Computed values

- Tl3AgTe2 in P21/c, temperature: 300, bands: hse06, doping: 19: r2SCAN's bands fitted to HSE06's (with spin-orbit coupling) band gap of the bands used, in HSE06 with spin-orbit coupling, negative for an overlap 0.70 eV
- Ti4GaGe in P4/mmm, on the lattice of V4GaGe: r2SCAN density of states within about 0.2 eV of the Fermi level 0.601 states/eV per atom, Drude plasma energy (mean over directions) 3.158 eV, Drude plasma energy (in the basal plane) 3.137 eV, Drude plasma energy (along c) 3.200 eV, resistivity times mean free path, ρλ (mean over directions) 16.02 10⁻¹⁶ Ω m², resistivity times mean free path, ρλ (in the basal plane) 16.29 10⁻¹⁶ Ω m²